Formula; Space group; Method; Result
PtAg3; C2/m; GGA-PBEsol; unit-cell volume (8 atoms) 128.9 Å³
Hf2ZrNi4As4; I-42m; r²SCAN; "cell volume V 378.9 Å³; number of atoms in the cell 22"
lead telluride (PbTe); P63/mmc; GGA-PBEsol; unit cell volume (4 atoms) 135.8 Å³
In4GeSb2Te; I-42m; optB88-vdW; "volume of the unit cell 572.9 Å³; number of formula units Z 2"
Y2Ir3Cu; R-3m; r²SCAN; conventional cell volume (hexagonal axes, 18 atoms) 312.5 Å³
ScCd3AlO6; R3m; MACE-MPA-0 (machine-learned potential); "unit-cell volume (hexagonal axes) 454.4 Å³; number of atoms in the cell 33"
C16 Zr2Ni; I4/mcm; EAM (force field); "volume of the unit cell 213.4 Å³; number of atoms in the cell 12"
Ti2CoPb; F-43m; LDA; cell volume V (16 atoms) 247.3 Å³
Ta3MoIr8Co4; Cm; MACE-MPA-0 (machine-learned potential); "cell volume 450.9 Å³; number of atoms in the cell 32"
Fe3Co3Pd2PtNi3; Pm; EAM (force field); "unit cell volume 145.2 Å³; number of formula units Z 1"
LiRhSi2O6; C2/c; r²SCAN+rVV10; "conventional cell volume (40 atoms) 412.8 Å³; volume per atom 10.32 Å³"
Mo3Se4; R-3; r²SCAN+rVV10; unit-cell volume (hexagonal axes, 42 atoms) 898.0 Å³
ordered Mg0.5Zn0.5O; Pmmn; GGA-PBEsol; "unit-cell volume 76.37 Å³; number of atoms in the cell 8"
HfSn2SiO8; C2; MACE-MPA-0 (machine-learned potential); volume of the unit cell (Z = 2) 527.3 Å³
In2BiSe; R-3m; optB86b-vdW; "volume of the conventional unit cell (hexagonal axes) 336.1 Å³; number of atoms in the cell 12"
Cu2Ni3Sn2; C2/m; vdW-DF2; cell volume (Z = 2) 253.0 Å³